Computed values

formula, symmetry, method, result
NaGaSiO4, P63, DFT-r2SCAN, distance between the nearest silicon and oxygen atoms 1.63 Å; distance between the nearest gallium and oxygen atoms 1.83 Å; distance between the nearest sodium and oxygen atoms 2.30 Å
SrZnHf2N4, Cmcm, DFT-r2SCAN, distance between the nearest zinc and nitrogen atoms 1.97 Å; distance between the nearest hafnium and nitrogen atoms 2.10 Å; distance between the nearest strontium and nitrogen atoms 2.52 Å
La3MnInS7, P6_3, DFT-r2SCAN, distance between the nearest indium and sulfur atoms 2.40 Å; distance between the nearest manganese and sulfur atoms 2.54 Å; distance between the nearest lanthanum and sulfur atoms 2.89 Å
CoSn2Br6, C2/c, r2SCAN+U+rVV10, distance between the nearest cobalt and bromine atoms 2.43 Å; distance between the nearest tin and bromine atoms 2.72 Å
MnPd6Zn, P4/mmm, DFT-r2SCAN, closest Pd–Pd contact distance 2.74 Å; distance between the nearest palladium and zinc atoms 2.74 Å; distance between the nearest manganese and palladium atoms 2.75 Å
Pu(HF2)F2, Cmcm, DFT-r2SCAN, distance between the nearest hydrogen and fluorine atoms 1.12 Å; distance between the nearest plutonium and fluorine atoms 2.29 Å
CaAu3Al2, Pnma, DFT-r2SCAN, distance between the nearest gold and aluminum atoms 2.52 Å; distance between the nearest calcium and gold atoms 3.12 Å
Cu6WSiS8, P6_3mc, DFT-r2SCAN, distance between the nearest silicon and sulfur atoms 2.14 Å; distance between the nearest tungsten and sulfur atoms 2.25 Å; distance between the nearest copper and sulfur atoms 2.29 Å
SrPt2Al2, P4/nmm, DFT-r2SCAN, distance between the nearest platinum and aluminum atoms 2.52 Å; distance between the nearest strontium and platinum atoms 3.31 Å
CaMg6MnO8, P4/mmm, r2SCAN+U, distance between the nearest magnesium and oxygen atoms 2.03 Å; distance between the nearest calcium and oxygen atoms 2.17 Å; distance between the nearest manganese and oxygen atoms 2.17 Å
C18H10Cl2, P-1, r2SCAN+rVV10, distance between the nearest carbon and hydrogen atoms 1.08 Å; closest C–C contact distance 1.36 Å; distance between the nearest carbon and chlorine atoms 1.74 Å
BeMnSe2, I-42d, DFT-r2SCAN, distance between the nearest beryllium and selenium atoms 2.25 Å; distance between the nearest manganese and selenium atoms 2.52 Å
Y2NiAu3Ga4, P-4m2, DFT-r2SCAN, distance between the nearest gold and gallium atoms 2.48 Å; distance between the nearest nickel and gallium atoms 2.48 Å; distance between the nearest yttrium and gallium atoms 3.19 Å
VMo2Si, Ama2, DFT-r2SCAN, distance between the nearest vanadium and molybdenum atoms 2.38 Å; closest Mo–Mo contact distance 2.43 Å; distance between the nearest vanadium and silicon atoms 2.64 Å
Hf5NbN6, C2/m, DFT-r2SCAN, distance between the nearest hafnium and nitrogen atoms 2.20 Å; distance between the nearest niobium and nitrogen atoms 2.30 Å
Sr2AgSn3, Pmm2, DFT-r2SCAN, distance between the nearest silver and tin atoms 2.67 Å; closest Sn–Sn contact distance 2.80 Å; distance between the nearest strontium and tin atoms 3.51 Å; distance between the nearest strontium and silver atoms 3.52 Å
V5W2Cr, I4/mmm, DFT-r2SCAN, distance between the nearest vanadium and chromium atoms 2.61 Å; closest V–V contact distance 2.61 Å; distance between the nearest vanadium and tungsten atoms 2.61 Å
K4MnCl6, Im-3m, r2SCAN+U+rVV10, distance between the nearest manganese and chlorine atoms 2.56 Å; distance between the nearest potassium and chlorine atoms 3.13 Å
NaPtPb2, Cmcm, DFT-r2SCAN, distance between the nearest platinum and lead atoms 2.86 Å; distance between the nearest sodium and platinum atoms 3.11 Å
AmAt3, R-3, r2SCAN+rVV10, distance between the nearest americium and astatine atoms 3.19 Å
Pt3Cu3Zn2, Pmmm, DFT-r2SCAN, closest Cu–Cu contact distance 2.59 Å; distance between the nearest platinum and zinc atoms 2.61 Å; distance between the nearest platinum and copper atoms 2.62 Å
Ca2Pt2Bi3, C2/m, r2SCAN+rVV10, distance between the nearest platinum and bismuth atoms 2.83 Å; distance between the nearest calcium and platinum atoms 3.06 Å
La3MnSi2, Pnma, DFT-r2SCAN, distance between the nearest manganese and silicon atoms 2.55 Å; distance between the nearest lanthanum and manganese atoms 3.10 Å; distance between the nearest lanthanum and silicon atoms 3.12 Å
Hf(HPO3)2, P-3, r2SCAN+rVV10, distance between the nearest hydrogen and phosphorus atoms 1.39 Å; distance between the nearest phosphorus and oxygen atoms 1.52 Å; distance between the nearest hafnium and oxygen atoms 2.06 Å